Simulation summary

DFT-r2SCAN gives amorphous Al$_{0.62}$Mg$_{0.23}$Si$_{0.15}$O$_{1.46}$ (remark: a learned potential made the glass) a static k value of 8.283.
DFT-r2SCAN gives amorphous Ta$_{0.79}$Nb$_{0.21}$O$_{2.5}$ (remark: a learned potential made the glass) a static k value of 19.688.
DFT-r2SCAN gives amorphous Sn49Zn32In19 oxide (remark: a learned potential made the glass) a static k value of 14.408.
DFT-r2SCAN predicts that amorphous Al$_{0.57}$Hf$_{0.37}$Ta$_{0.06}$O$_{1.745}$ (remark: a learned potential made the glass) has a static k value of 14.2.